First-principles data

compound; space group; theory; result
Tl2ZnGeTe4; I-42m; r2SCAN+rVV10; "m_e* (DOS) 0.60 m0; N_c at 300 K 1.2e+19 cm^-3; splitting between the lowest and second-lowest conduction bands 0.85 eV; hole effective mass 0.48 m0; hole DOS effective mass 0.80 m0; effective density of states in the valence band at 300 K 1.8e+19 cm^-3"
Cs6CdS4; P6_3mc; r2SCAN+rVV10; "m_e* (DOS) 0.44 m0; N_c at 300 K 7.4e+18 cm^-3; splitting between the lowest and second-lowest conduction bands 0.76 eV; hole effective mass 3.8 m0; hole DOS effective mass 2.8 m0; effective density of states in the valence band at 300 K 1.2e+20 cm^-3"
gallaborane; C2/c; r2SCAN+rVV10; "m_e* (DOS) 0.82 m0; N_c at 300 K 1.9e+19 cm^-3; splitting between the lowest and second-lowest conduction bands 0.15 eV; hole effective mass 1.5 m0; hole DOS effective mass 2.4 m0; effective density of states in the valence band at 300 K 9.1e+19 cm^-3"
BaAl2P2; P2_1/m; r²SCAN; "m_e* (DOS) 0.65 m0; N_c at 300 K 1.3e+19 cm^-3; splitting between the lowest and second-lowest conduction bands 0.36 eV; hole effective mass 1.1 m0; hole DOS effective mass 1.8 m0; effective density of states in the valence band at 300 K 6.3e+19 cm^-3"
C19H13BrO2; P2_1; r2SCAN+rVV10; "m_e* (DOS) 6.0 m0; N_c at 300 K 3.7e+20 cm^-3; splitting between the lowest and second-lowest conduction bands 0.00 eV; hole effective mass 4.4 m0; hole DOS effective mass 7.9 m0; effective density of states in the valence band at 300 K 5.6e+20 cm^-3"
Eu2AtBr3; P63mc; r2SCAN+rVV10; "m_e* (DOS) 1.1 m0; N_c at 300 K 3.1e+19 cm^-3; gap to the next-higher conduction band in the same spin channel 0.00 eV; E_CBM(opposite spin) − E_CBM 0.50 eV; hole effective mass 25 m0; hole DOS effective mass 12 m0"
ordered FeAs0.5P1.5; Pm; r²SCAN; "m_e* (DOS) 2.2 m0; N_c at 300 K 8.3e+19 cm^-3; splitting between the lowest and second-lowest conduction bands 0.32 eV; hole effective mass 1.7 m0; hole DOS effective mass 2.8 m0; effective density of states in the valence band at 300 K 1.2e+20 cm^-3"
Rb3SmP2S8; P21; r2SCAN+rVV10; "m_e* (DOS) 1.0 m0; N_c at 300 K 2.7e+19 cm^-3; splitting between the lowest and second-lowest conduction bands 0.03 eV; hole effective mass 1.7 m0; hole DOS effective mass 2.9 m0; effective density of states in the valence band at 300 K 1.3e+20 cm^-3"
CoSc2IO8; Cmmm; r²SCAN; "m_e* (DOS) 15 m0; N_c at 300 K 1.4e+21 cm^-3; gap to the next-higher conduction band in the same spin channel 0.14 eV; hole effective mass 7.6 m0; hole DOS effective mass 13 m0; effective density of states in the valence band at 300 K 1.2e+21 cm^-3"
Tl2ZnPdF6; P4/mmm; r²SCAN; "m_e* (DOS) 17 m0; N_c at 300 K 1.8e+21 cm^-3; gap to the next-higher conduction band in the same spin channel 0.08 eV; hole effective mass 0.79 m0; hole DOS effective mass 3.0 m0; effective density of states in the valence band at 300 K 1.3e+20 cm^-3"
K2Li2ZrS4; C2/m; r²SCAN; "m_e* (DOS) 1.7 m0; N_c at 300 K 5.4e+19 cm^-3; splitting between the lowest and second-lowest conduction bands 1.25 eV; hole effective mass 0.97 m0; hole DOS effective mass 2.3 m0; effective density of states in the valence band at 300 K 8.7e+19 cm^-3"
ordered Cs0.5Na0.5GaCl4; R-3; r2SCAN+rVV10; "m_e* (DOS) 0.59 m0; N_c at 300 K 1.1e+19 cm^-3; splitting between the lowest and second-lowest conduction bands 0.60 eV; hole effective mass 13 m0; hole DOS effective mass 16 m0; effective density of states in the valence band at 300 K 1.6e+21 cm^-3"
Ni(OH)2; Cm; r2SCAN+U; "m_e* (DOS) 0.51 m0; N_c at 300 K 9e+18 cm^-3; gap to the next-higher conduction band in the same spin channel 0.40 eV; hole effective mass 2.5 m0; hole DOS effective mass 4.5 m0; effective density of states in the valence band at 300 K 2.4e+20 cm^-3"
calcium pyrovanadate; C2/m; r²SCAN; "m_e* (DOS) 6.7 m0; N_c at 300 K 4.3e+20 cm^-3; splitting between the lowest and second-lowest conduction bands 0.00 eV; hole effective mass 4.7 m0; hole DOS effective mass 7.3 m0; effective density of states in the valence band at 300 K 5e+20 cm^-3"
ZnSnF4; C2/c; r²SCAN; "m_e* (DOS) 2.3 m0; N_c at 300 K 8.6e+19 cm^-3; splitting between the lowest and second-lowest conduction bands 1.12 eV; hole effective mass 2.3 m0; hole DOS effective mass 2.7 m0; effective density of states in the valence band at 300 K 1.1e+20 cm^-3"
Sr2Ca2SbAsO; I4mm; r2SCAN+rVV10; "m_e* (DOS) 0.31 m0; N_c at 300 K 4.4e+18 cm^-3; splitting between the lowest and second-lowest conduction bands 0.93 eV; hole effective mass 0.43 m0; hole DOS effective mass 1.5 m0; effective density of states in the valence band at 300 K 4.8e+19 cm^-3"
potassium tetrafluoroiodate(III); I4/mcm; r²SCAN; "m_e* (DOS) 1.0 m0; N_c at 300 K 2.6e+19 cm^-3; splitting between the lowest and second-lowest conduction bands 0.39 eV; valence-band separation E_v1 − E_v2 0.00 eV"
Bi2MnS4; Fd-3m; r2SCAN+rVV10; "m_e* (DOS) 0.52 m0; N_c at 300 K 9.4e+18 cm^-3; gap to the next-higher conduction band in the same spin channel 0.41 eV; hole effective mass 2.6 m0; hole DOS effective mass 11 m0; effective density of states in the valence band at 300 K 9.4e+20 cm^-3"
K2SrCeTe4; P2/m; r2SCAN+rVV10; "m_e* (DOS) 27 m0; N_c at 300 K 3.6e+21 cm^-3; splitting between the lowest and second-lowest conduction bands 0.00 eV; hole effective mass 1.1 m0; hole DOS effective mass 1.8 m0; effective density of states in the valence band at 300 K 5.8e+19 cm^-3"
Zn2Fe3VO8; C2/m; r2SCAN+U; "m_e* (DOS) 3.7 m0; N_c at 300 K 1.8e+20 cm^-3; gap to the next-higher conduction band in the same spin channel 0.28 eV; hole effective mass 3.7 m0; hole DOS effective mass 5.9 m0; effective density of states in the valence band at 300 K 3.6e+20 cm^-3"